Simulation summary

According to r²SCAN+U, Ni₂Mn₃Nb(PO₄)₆ [P1] has a Vzz at the Nb nucleus of 2.80 ×10²¹ V/m², a quadrupole asymmetry parameter for niobium of 0.59, a Nb quadrupolar coupling magnitude of 21.7 MHz and a highest NQR transition frequency for Nb of 3.51 MHz. At the r²SCAN+rVV10 level, RbCa₂Cl₅ [Immm] shows a Vzz at the Rb nucleus of -3.06 ×10²¹ V/m², a quadrupole asymmetry parameter for rubidium of 0.55, a Rb quadrupolar coupling magnitude of 9.88 MHz, a highest NQR transition frequency for Rb of 5.19 MHz, a Vzz at the Ca nucleus of -0.97 ×10²¹ V/m² and a quadrupole asymmetry parameter for calcium of 0.27. At the DFT (r2SCAN) level, Re₃HS₄ [C2/m] shows a Vzz at the H nucleus of 1.86 ×10²¹ V/m², a quadrupole asymmetry parameter for hydrogen of 0.01, a H quadrupolar coupling magnitude of 0.129 MHz and a highest NQR transition frequency for H of 0.097 MHz. At the r²SCAN+rVV10 level, FrCuAm₂S₄ [Cmcm] shows a Vzz at the Fr nucleus of 15.1 ×10²¹ V/m², a quadrupole asymmetry parameter for francium of 0.65, a Vzz at the Cu nucleus of -2.32 ×10²¹ V/m², a quadrupole asymmetry parameter for copper of 0.53, a Cu quadrupolar coupling magnitude of 12.3 MHz and a highest NQR transition frequency for Cu of 6.44 MHz. According to DFT (r2SCAN), MnPt₅Sb [P4/mmm] has a Vzz at the Mn nucleus of -0.28 ×10²¹ V/m², a quadrupole asymmetry parameter for manganese of 0.00, a Mn quadrupolar coupling magnitude of 2.26 MHz, a highest NQR transition frequency for Mn of 0.679 MHz, a Vzz at the Sb nucleus of -3.55 ×10²¹ V/m² and a quadrupole asymmetry parameter for antimony of 0.00. At the DFT (r2SCAN) level, LaMgPdAg [R3m] shows a Vzz at the La nucleus of -6.13 ×10²¹ V/m², a quadrupole asymmetry parameter for lanthanum of 0.00, a La quadrupolar coupling magnitude of 30.5 MHz, a highest NQR transition frequency for La of 6.54 MHz, a Vzz at the Mg nucleus of 2.41 ×10²¹ V/m² and a quadrupole asymmetry parameter for magnesium of 0.00. At the r²SCAN+rVV10 level, Rb₂CeSc₂S₆ [C2/m] shows a Vzz at the Rb nucleus of -6.63 ×10²¹ V/m², a quadrupole asymmetry parameter for rubidium of 0.04, a Rb quadrupolar coupling magnitude of 21.4 MHz, a highest NQR transition frequency for Rb of 10.7 MHz, a Vzz at the Ce nucleus of 8.32 ×10²¹ V/m² and a quadrupole asymmetry parameter for cerium of 0.02. At the r²SCAN+rVV10 level, LiCdTeI [R3m] shows a Vzz at the Li nucleus of -0.055 ×10²¹ V/m², a quadrupole asymmetry parameter for lithium of 0.00, a Li quadrupolar coupling magnitude of 0.053 MHz, a highest NQR transition frequency for Li of 0.027 MHz, a Vzz at the Cd nucleus of 9.79 ×10²¹ V/m² and a quadrupole asymmetry parameter for cadmium of 0.00.